MgRh2TiO6 in Pc by r2SCAN+U => cell volume (Z = 2) 200.4 Å³
Ba2Cu2BiAs in Pmmn by PET-MAD-S 1.6 (machine-learned potential) => conventional cell volume (12 atoms) 334.3 Å³
YAlN2 in R-3m, rhombohedral by PET-MAD-S 1.6 (machine-learned potential) => unit cell volume (hexagonal axes, Z = 3) 136.6 Å³
Sr3Hg2 in P4/mbm, tetragonal by DFT (PBE) => unit cell volume (10 atoms) 373.0 Å³
MgCu2SiSeTe3 in Cm, monoclinic by HSE06 hybrid DFT => cell volume (16 atoms) 423.7 Å³
Ti2MnRh2CoAl2 in P-4m2, tetragonal by N12 => unit cell volume (8 atoms) 103.5 Å³
Fe2Pt2Ni3 in C2/m, monoclinic by DFT (PBEsol) => unit cell volume (Z = 2) 169.8 Å³
RbBa2Sr2Ca2H5S4 in Ccce, orthorhombic by r2SCAN0 => unit cell volume 1487 Å³, number of formula units Z 4
CdHg3S3Te in R3m, rhombohedral by r2SCAN meta-GGA => unit cell volume (hexagonal axes) 677.9 Å³, number of formula units Z 3
CsSrCdBr5 in C2/c, monoclinic by r2SCAN+rVV10 => conventional cell volume 1265 Å³, number of atoms in the cell 32
Y4BNS2 in P2/m by PET-OMat-S (machine-learned potential) => unit-cell volume (Z = 1) 152.6 Å³
MgLaCu2 in Fm-3m by TM => unit cell volume (16 atoms) 313.8 Å³